1. Sr3MgAl8 (space group R3m): r²SCAN hull distance 73 meV atom⁻¹, cohesive energy of the solid 3.18 eV atom⁻¹, Fermi-level density of states 0.48 per eV per atom, unrenormalized Sommerfeld coefficient γ0 13.4 mJ/(mol K²), ρ 3.11 g cm⁻³
2. SrMn6Ge6 (space group Cmmm): r²SCAN hull distance 128 meV atom⁻¹, cohesive energy of the solid 3.59 eV atom⁻¹, Fermi-level density of states 0.52 per eV per atom, unrenormalized Sommerfeld coefficient γ0 16.0 mJ/(mol K²), ρ 6.43 g cm⁻³
3. Al2Ir2Mn2TaZr (space group P-4m2): r²SCAN hull distance 85 meV atom⁻¹, cohesive energy of the solid 5.81 eV atom⁻¹, Fermi-level density of states 0.55 per eV per atom, unrenormalized Sommerfeld coefficient γ0 10.32 mJ/(mol K²), ρ 11.01 g cm⁻³, energy of formation including the spin-orbit interaction -0.616 eV atom⁻¹
4. Ag2Cl6Li3 (space group C2/m): r²SCAN hull distance 49 meV atom⁻¹, cohesive energy of the solid 3.01 eV atom⁻¹, Fermi-level density of states 0.39 per eV per atom, unrenormalized Sommerfeld coefficient γ0 10.1 mJ/(mol K²), ρ 3.37 g cm⁻³
5. Ir3Rh3W2 (space group Pm): r²SCAN hull distance 1 meV atom⁻¹, cohesive energy of the solid 7.04 eV atom⁻¹, Fermi-level density of states 0.64 per eV per atom, unrenormalized Sommerfeld coefficient γ0 12.08 mJ/(mol K²), ρ 18.26 g cm⁻³, energy of formation including the spin-orbit interaction -0.330 eV atom⁻¹
6. Mn2O2Se (space group I4/mmm): r²SCAN hull distance 116 meV atom⁻¹, cohesive energy of the solid 4.48 eV atom⁻¹, Fermi-level density of states 0.23 per eV per atom, unrenormalized Sommerfeld coefficient γ0 2.70 mJ/(mol K²), ρ 5.44 g cm⁻³
7. NiAs-type STi, double counting: fixed, bands: pbesol, kelvin: 600: PBEsol+DMFT at 600 K with a fixed double counting magnetic-ion contribution to the states at the poorer edge of the DMFT gap (0 if there is no gap or a wide band sets it) 0.00 %, electronic heat capacity coefficient by DMFT 4.84 mJ/(mol K²)
8. Ge2NiPd2Ru (space group P-4m2): PBEsol+DMFT electronic specific-heat coefficient γ 14.352 mJ/(mol K²)
9. ordered Y3Hf0.5Ti0.5O (space group Pmma), 2 + 2 superlattice: PBEsol+DMFT electronic specific-heat coefficient γ 16.145 mJ/(mol K²)
10. orthorhombic Ba2O4Si: r²SCAN phonon entropy at 50 K 20.3 J/(mol K), phonon entropy at 100 K 60.9 J/(mol K), phonon entropy at 200 K 126.7 J/(mol K), phonon entropy at 298 K 175.7 J/(mol K), phonon entropy at 600 K 279.3 J/(mol K), phonon entropy at 1000 K 364.0 J/(mol K); vs experiment: standard entropy = 43.5 cal/(mol K) (298 K)
11. NiAs-type AsTi (space group P63/mmc): r²SCAN Cv(50 K) 8.6 J/(mol K), Cv(100 K) 26.6 J/(mol K), Cv(200 K) 41.8 J/(mol K), Cv(298 K) 46.0 J/(mol K), Cv(600 K) 48.8 J/(mol K), Cv(1000 K) 49.6 J/(mol K)
12. DyNaO8Pd6 (space group Pm-3): r²SCAN phonon entropy at 50 K 21 J/(mol K), phonon entropy at 100 K 88 J/(mol K), phonon entropy at 200 K 227 J/(mol K), phonon entropy at 298 K 344 J/(mol K), phonon entropy at 600 K 589 J/(mol K), phonon entropy at 1000 K 784 J/(mol K)
13. Ba3O8Ti3 (space group P4/mmm): a learned potential, harmonic, at constant volume, without any electrons' part, on a structure that the potential relaxed and DFT didn't constant-volume heat capacity CV at 298 K (MLIP, harmonic approximation) 287 J/(mol K)
14. Ga3MgSr (space group Cmcm): r²SCAN hull distance 56 meV atom⁻¹, cohesive energy of the solid 2.81 eV atom⁻¹, Fermi-level density of states 0.35 per eV per atom, unrenormalized Sommerfeld coefficient γ0 4.10 mJ/(mol K²), ρ 4.56 g cm⁻³
15. Al2Ca2Ga3 (space group C2/m): r²SCAN hull distance 83 meV atom⁻¹, cohesive energy of the solid 3.23 eV atom⁻¹, Fermi-level density of states 0.28 per eV per atom, unrenormalized Sommerfeld coefficient γ0 4.62 mJ/(mol K²), ρ 3.88 g cm⁻³
16. CuO5RhSr2 (space group Cmc21): r²SCAN phonon entropy at 50 K 16.2 J/(mol K), phonon entropy at 100 K 56.7 J/(mol K), phonon entropy at 200 K 139.5 J/(mol K), phonon entropy at 298 K 207.0 J/(mol K), phonon entropy at 600 K 347.4 J/(mol K), phonon entropy at 1000 K 459.0 J/(mol K)
17. Sr2YRhO6 (space group Fm-3m): r²SCAN hull distance 33 meV atom⁻¹, cohesive energy of the solid 5.53 eV atom⁻¹, Fermi-level density of states 0.32 per eV per atom, unrenormalized Sommerfeld coefficient γ0 7.5 mJ/(mol K²), ρ 5.57 g cm⁻³
18. La2RhSn6 (space group Amm2): r²SCAN hull distance 30 meV atom⁻¹, cohesive energy of the solid 4.27 eV atom⁻¹, Fermi-level density of states 0.44 per eV per atom, unrenormalized Sommerfeld coefficient γ0 9.36 mJ/(mol K²), ρ 7.36 g cm⁻³, energy of formation including the spin-orbit interaction -0.622 eV atom⁻¹
19. CaCuVTe3 (space group P21/m): r²SCAN+rVV10 Cv(50 K) 64.8 J/(mol K), Cv(100 K) 114.0 J/(mol K), Cv(200 K) 139.2 J/(mol K), Cv(298 K) 144.6 J/(mol K), Cv(600 K) 148.2 J/(mol K), Cv(1000 K) 149.4 J/(mol K)
20. YbGa2 (space group P6/mmm): r²SCAN hull distance 37 meV atom⁻¹, cohesive energy of the solid 3.20 eV atom⁻¹, Fermi-level density of states 0.67 per eV per atom, unrenormalized Sommerfeld coefficient γ0 4.74 mJ/(mol K²), ρ 8.47 g cm⁻³, energy of formation including the spin-orbit interaction -0.640 eV atom⁻¹
21. C6H6N4S2 (space group P21/c): r²SCAN+rVV10 phonon entropy at 50 K 25 J/(mol K), phonon entropy at 100 K 68 J/(mol K), phonon entropy at 200 K 144 J/(mol K), phonon entropy at 298 K 212 J/(mol K), phonon entropy at 600 K 387 J/(mol K), phonon entropy at 1000 K 558 J/(mol K)
22. ordered Hf0.5Zr1.5Re3Zn (space group P3m1): r²SCAN, quasi-harmonic to first order, at constant pressure, with the electrons' part, if any r2SCAN isobaric heat capacity at 300 K 145.2 J/(mol K)
23. PdPtAuZn (space group F-43m): r²SCAN hull distance 88 meV atom⁻¹, cohesive energy of the solid 3.96 eV atom⁻¹, Fermi-level density of states 0.28 per eV per atom, unrenormalized Sommerfeld coefficient γ0 2.64 mJ/(mol K²), ρ 15.24 g cm⁻³, energy of formation including the spin-orbit interaction -0.285 eV atom⁻¹
24. AlLaPt2 (space group P63/mmc): r²SCAN hull distance 35 meV atom⁻¹, cohesive energy of the solid 5.92 eV atom⁻¹, Fermi-level density of states 0.46 per eV per atom, unrenormalized Sommerfeld coefficient γ0 4.36 mJ/(mol K²), ρ 11.08 g cm⁻³, energy of formation including the spin-orbit interaction -1.165 eV atom⁻¹
25. B4CrNi2 (space group Immm): r²SCAN hull distance 11 meV atom⁻¹, cohesive energy of the solid 5.66 eV atom⁻¹, Fermi-level density of states 0.33 per eV per atom, unrenormalized Sommerfeld coefficient γ0 5.39 mJ/(mol K²), ρ 6.43 g cm⁻³
26. CaNi2Zn10 (space group Fmmm): r²SCAN hull distance 47 meV atom⁻¹, cohesive energy of the solid 2.21 eV atom⁻¹, Fermi-level density of states 0.37 per eV per atom, unrenormalized Sommerfeld coefficient γ0 11.4 mJ/(mol K²), ρ 7.09 g cm⁻³
27. ScIn2Sn (space group P4/mmm): r²SCAN hull distance 38 meV atom⁻¹, cohesive energy of the solid 3.37 eV atom⁻¹, Fermi-level density of states 0.45 per eV per atom, unrenormalized Sommerfeld coefficient γ0 4.24 mJ/(mol K²), ρ 7.02 g cm⁻³, energy of formation including the spin-orbit interaction -0.346 eV atom⁻¹
28. Sr2NiPtO6 (space group P21/c): r²SCAN+U hull distance 40 meV atom⁻¹, Fermi-level density of states 0.34 per eV per atom, unrenormalized Sommerfeld coefficient γ0 8.0 mJ/(mol K²), ρ 7.11 g cm⁻³, energy of formation including the spin-orbit interaction -1.821 eV atom⁻¹
29. CoHf4Pt (space group I422): r²SCAN hull distance 70 meV atom⁻¹, cohesive energy of the solid 6.47 eV atom⁻¹, Fermi-level density of states 0.75 per eV per atom, unrenormalized Sommerfeld coefficient γ0 10.62 mJ/(mol K²), ρ 14.12 g cm⁻³, energy of formation including the spin-orbit interaction -0.502 eV atom⁻¹
30. SnV (space group P6/mmm), -2% biaxial strain in the (10-10) plane: PBEsol+DMFT electronic specific-heat coefficient γ 7.072 mJ/(mol K²)
31. φ-AgIn2 (space group I4/mcm): r²SCAN hull distance 19 meV atom⁻¹, cohesive energy of the solid 2.60 eV atom⁻¹, Fermi-level density of states 0.38 per eV per atom, unrenormalized Sommerfeld coefficient γ0 2.67 mJ/(mol K²), ρ 8.33 g cm⁻³
32. PdV2Te6 (space group C2/m): PBEsol+DMFT electronic specific-heat coefficient γ 27.513 mJ/(mol K²)